wurtzite zinc telluride (No. 186) / HSE06 / cell volume V 115.9 Å³ / number of formula units Z 2